Simulation summary

r2SCAN+D3(BJ) gives an ultrathin sheet of SnSSe (remark: doubtful) a conduction band minimum below the vacuum level of 5.37 eV.
HSE06 gives an ultrathin sheet of SnS2 (parallel-stacked bilayer, S on top of Sn) a conduction band minimum below the vacuum level of 5.15 eV.
GGA-PBEsol gives InCu3O2 (100) in P2 (t_film = 4.6 Å) a conduction band minimum below the vacuum level of 3.59 eV.
PBE+D3(BJ) predicts that an ultrathin sheet of Sb4S3Te3 in Cm (2-layer) (remark: doubtful) has a conduction band minimum below the vacuum level of 5.52 eV.
GGA-PBEsol gives a sheet of CdI2 (under +2.25% of biaxial strain in its plane) a conduction band minimum below the vacuum level of 3.92 eV.
GGA-PBE gives Sn3GeSi2 (010) in Imm2 (film thickness: 8.6 Å, termination: H) a conduction band minimum below the vacuum level of 4.07 eV.
r2SCAN+D3(BJ) predicts that an ultrathin sheet of Sn3ZnO4 in Pmm2 (2-layer) (remark: doubtful) has a conduction band minimum below the vacuum level of 2.72 eV.
GGA-PBEsol predicts that an ultrathin sheet of Mo4Se7S (remark: doubtful) has a conduction band minimum below the vacuum level of 3.79 eV.
rSCAN predicts that Mg4S3Te (11-20) in P3m1 (t_film = 6.2 Å) has a conduction band minimum below the vacuum level of 2.85 eV.
SCAN gives rhombohedral GeTe (11-20) (t_film = 6.2 Å) a conduction band minimum below the vacuum level of 4.45 eV. Experimentally, GeTe (R3m) has a surface electron affinity of 4.2 eV (2e+20 carriers per cm³, from Al-Al2O3-GeTe junction, tunnelling).
GGA-PBEsol predicts that NaLi5P2 (11-20) in P3m1 (t_film = 4.3 Å) has a conduction band minimum below the vacuum level of 2.19 eV.
PBE0@PBE predicts that Al2O3 (11-20) in R-3 (t_film = 4.8 Å) has a conduction band minimum below the vacuum level of 2.72 eV. As measured, Al2O3 (phase not stated) has a surface electron affinity of 1.35 eV.
r2SCAN+D3(BJ) gives an ultrathin sheet of InTe a conduction band minimum below the vacuum level of 3.76 eV.
GGA-PBE gives rosiaite-type CaSb2O6 (11-20) (t_film = 10.6 Å) a conduction band minimum below the vacuum level of 5.35 eV.
LDA predicts that the (110) facet of thortveitite (Sc2Si2O7) (t_film = 5.1 Å) has a conduction band minimum below the vacuum level of 3.76 eV.